First-principles data

RPA@r2SCAN gives monoclinic CaSrSe$_{4}$ (C2) a ΔE$_{mix}$ vs. C2/c SrSe$_{2}$ and C2/c CaSe$_{2}$ of 2.573 meV atom⁻¹. DFT (r2SCAN) gives Ca2GaSi3 (Fmmm) a colour parameter L* of 60, a colour parameter a* of 21, a yellowness (b*) of -10 and a CIELAB chroma of 23. hybrid DFT (HSE06) gives orthorhombic CuGdBaSe$_{2}$S (Cmcm) a theoretical band gap of 1.8 eV. r2SCAN with spin–orbit coupling predicts that conduction electrons in BaO2Pt (Cmcm) (remark: The undoped crystal's own electrons and holes change the coefficient by 10 μV/K or more up to 10¹⁸ per cm³ at 900 K, and the second set's often at heavier doping and lower temperature too. Those values hang on the gap, and on giving electrons and holes the same relaxation time. r2SCAN usually makes a gap too narrow. HSE06 gives these bands a gap of 1.85 eV) has a largest ratio of power factor to scattering time at 300 K of 9.0 ×10¹⁰ W/(m K² s), a largest ratio of power factor to scattering time at 600 K of 22 ×10¹⁰ W/(m K² s) and a largest ratio of power factor to scattering time at 900 K of 36 ×10¹⁰ W/(m K² s). DFT (r2SCAN) gives orthorhombic CuMgCa$_{2}$ (Cmcm) a ρλ along the worst axis of 17.2 ×10⁻¹⁶ Ω m². hybrid DFT (HSE06) gives NaUO2(AsO4) (P-1) a theoretical band gap of 4.4 eV. r2SCAN with HSE06 band edges predicts that N incorporated on the O sublattice (N$_\text{O}$) in cubic double perovskite TaYBa$_{2}$O$_{6}$ (at the defect's most favorable μ limit) (remark: further charges may be stable; The perfect crystal gains by a distortion that a defect or a carrier set off in another calculation, so it is probably unstable at 0 K, and these numbers are for the undistorted form) has a formation energy with the Fermi level at midgap of 1.32 eV. DFT (r2SCAN) predicts that Hf6NiRh5 (Immm) has an imaginary dielectric function ε$_{2}$ (interband only) at 3 eV of 9.4 and an imaginary dielectric function ε$_{2}$ (interband only) at 5 eV of 13. r2SCAN+rVV10 predicts that hexagonal MnNa$_{6}$Se$_{4}$ (P6$_{3}$mc) has a phonon free energy F$_{ph}$(50 K) of 25 meV atom⁻¹, a phonon free energy F$_{ph}$(100 K) of 20 meV atom⁻¹, a phonon free energy F$_{ph}$(200 K) of -3 meV atom⁻¹, a phonon free energy F$_{ph}$(298 K) of -37 meV atom⁻¹, a phonon free energy F$_{ph}$(600 K) of -185 meV atom⁻¹ and a phonon free energy F$_{ph}$(1000 K) of -442 meV atom⁻¹. HLE16 predicts that triclinic NbTaGa$_{2}$Ba$_{2}$O$_{10}$ (P$\bar{1}$) has an orientationally averaged electronic relative permittivity ε$_{r}$,∞ of 4.077 and an orientationally averaged refractive index in the long-wavelength limit of 2.019. r2SCAN+rVV10 with HSE06 band edges predicts that As incorporated on the Te sublattice (As$_\text{Te}$) in orthorhombic Ba$_{2}$Ge$_{2}$Te$_{5}$ (Pna2$_{1}$) (4a site at (0.06, 0.68, 0.95)) has a zero-phonon transition energy for electron capture by the q = 0 defect of 0.93 eV, a d$_{FC}$ (electron capture, initial charge state 0) of 0.12 eV, a peak emission energy E$_{em}$ for electron capture at charge 0 (if radiative) of 0.81 eV and a 300 K emission peak width (FWHM) for capture of a CBM electron by the 0 charge state of 0.19 eV. DFT (r2SCAN) gives TaNbCrFe (P4mm) a magnetisation μ$_{0M}$ of 0.21 T and an electron spin polarisation at ε$_{F}$ of 6 %. DFT (r2SCAN) gives orthorhombic Sr$_{3}$Li$_{2}$Si$_{2}$ (Pbcm) a hole mass parallel to the c-axis of 0.37 m₀, a hole effective mass along [010] of 1.1 m₀ and a m*$_{h}$,a of 1.3 m₀. DFT (r2SCAN) predicts that orthorhombic CoTa (Pnma) has an average QTAIM atomic volume of Ta of 14.2 Å^3 and an average QTAIM atomic volume of Co of 14.2 Å^3. r2SCAN+SOC predicts that the neutral Au self-interstitial (Au$_\text{i}$) in trigonal ZnAg$_{7}$Au$_{3}$ (P3) (pure-element reservoirs, 33-atom supercell) (remark: doubtful: it includes the strain energy of another functional's geometry) has an E$_{form}$ of -0.7 eV. PET-OMAD-S (machine-learned potential) gives tetragonal Hf$_{2}$SiGeO$_{8}$ (I$\bar{4}$m2) a polycrystalline shear wave velocity of 3.653 km s⁻¹ and a Θ$_{D}$ (elastic) of 544.8 K. r2SCAN+rVV10 gives Cs4PuS4 (I-42m) a formation energy relative to the convex hull of 65 meV atom⁻¹, a cohesive energy (E$_{coh}$) of 3.62 eV/atom, a D$_{calc}$ of 4.25 g/cm^3 and a formation energy with SOC of -1.505 eV/atom. r2SCAN with spin–orbit coupling gives conduction electrons in monoclinic Al$_{3}$ScN$_{4}$ (Cm) a Seebeck coefficient at 300 K and a carrier concentration of 1e+18 cm⁻³ of -357 μV K⁻¹, a Seebeck coefficient at 300 K and a carrier concentration of 1e+19 cm⁻³ of -176 μV K⁻¹, a Seebeck coefficient at 300 K and a carrier concentration of 1e+20 cm⁻³ of -105 μV K⁻¹ and a Seebeck coefficient at 300 K and a carrier concentration of 1e+21 cm⁻³ of -75 μV K⁻¹. MACE-MPA-0 (machine-learned potential) predicts that tetragonal YLaBa$_{8}$Se$_{10}$ (P4) has a G$_{Hill}$ of 22.26 GPa, a VRH Young's modulus of 56.02 GPa, a C$_{11}$ of 83.32 GPa, a C$_{12}$ of 22.87 GPa, a C$_{13}$ of 14.89 GPa and a C$_{33}$ of 76.98 GPa. r2SCAN+rVV10 gives monoclinic Nb$_{3}$K$_{2}$Br$_{9}$ (C2/m) a per-atom electron population of the occupied K(3p) states of 6.0, a DOS-weighted average of E − E$_{VBM}$ over occupied K 3p states of -13.64 eV, a per-atom electron population of the occupied Nb(4d) states of 4.0, a DOS-weighted average of E − E$_{VBM}$ over occupied Nb 4d states of -2.78 eV, a per-atom electron population of the occupied Br(4p) states of 5.4 and a DOS-weighted average of E − E$_{VBM}$ over occupied Br 4p states of -3.50 eV. DFT (r2SCAN) gives L10 CdPt a D$_{calc}$ of 14.98 g/cm^3, an energy relative to competing phases of -59 meV atom⁻¹ and a D(E$_{F}$) of 0.25 per eV per atom. r2SCAN with HSE06 band edges gives AlN(10$\bar{1}$0) with an YSb overlayer (remark: this method failed its lab check) a Schottky barrier Φ$_{n}$ of 2.44 eV and a Schottky barrier Φ$_{p}$ of 3.17 eV. r2SCAN shifted to the HSE06 gap gives triclinic Zr$_{3}$Lu$_{4}$O$_{12}$ (P$\bar{1}$) a direct absorption edge (α = 1 μm⁻¹) of 5.94 eV, a theoretical absorption onset relative to the band gap of 0.04 eV, a direct absorption edge (α = 10 μm⁻¹) of 6.35 eV, a direct-transition absorption coefficient α(589 nm) of 0.00 per μm and a limiting efficiency of a 0.5-micrometre-thick solar cell based on the direct absorption spectrum of 0.0 %. r2SCAN+rVV10 predicts that Sr2BiGaSe5 (Cmc21) has an elastic constant C$_{44}$ of 18.1 GPa, an elastic constant C$_{55}$ of 38.5 GPa and an elastic constant C$_{66}$ of 25.8 GPa.